Calculated properties

| Formula | Symmetry | Theory | Result |
|---|---|---|---|
| NbP | Fm-3m, cubic | DFT-PBEsol | cell volume (Z = 4) 128.0 Å³ |
| Zr2Ga | I4/mcm | PET-MAD-S 1.6 (machine-learned potential) | cell volume 246.9 Å³; number of atoms in the cell 12 |
| AgAu3In4O8 | R-3m, rhombohedral | DFT (r2SCAN) | cell volume (hexagonal axes) 708.1 Å³; number of formula units Z 3; volume per atom 14.75 Å³ |
| Au3Al | Pm-3m, cubic | DFT (r2SCAN) | cell volume (Z = 1) 67.16 Å³ |
| TiN | R3m, rhombohedral | GFN1-xTB (tight binding) | cell volume (hexagonal axes) 114.1 Å³; number of atoms in the cell 12 |
| BeCuAgCl4 | I-4, tetragonal | PET-OMAD-S (machine-learned potential) | cell volume 307.8 Å³; number of atoms in the cell 14 |
| ZrTiCo2 | P42/mmc | DFT-PBEsol | cell volume (16 atoms) 224.4 Å³; volume per atom 14.02 Å³ |
| K6MgCl8 | Fm-3m, cubic | DFT (r2SCAN) | cell volume (Z = 4) 1900 Å³ |
| KGaTe2 | I-42d, tetragonal | DFT (r2SCAN) | cell volume (16 atoms) 582.7 Å³ |
| A15 Nb3Al | Pm-3n | r2SCAN+D3(BJ)-ATM | cell volume (Z = 2) 137.9 Å³ |
| ordered Si1.5Ge0.5C | Cmc21, orthorhombic | DFT-PBEsol | cell volume (24 atoms) 312.8 Å³; volume per atom 13.03 Å³ |
| Pb2ZrSnO6 | Fm-3m, cubic | DFT-PBEsol | cell volume 550.4 Å³; number of atoms in the cell 40; volume per atom 13.76 Å³ |
| AlIn5WO12 | P1, triclinic | DFT-PBE | cell volume (Z = 1) 234.0 Å³ |
| trigonal Te | - | PET-OMat-S (machine-learned potential) | cell volume 105.5 Å³; number of atoms in the cell 3 |
| Ba2Ag4Sn3P | P-4m2, tetragonal | DFT (r2SCAN) | cell volume 257.6 Å³; number of formula units Z 1; volume per atom 25.76 Å³ |
| TaAlB4 | P6/mmm, hexagonal | r2SCAN+rVV10 | cell volume (6 atoms) 52.62 Å³ |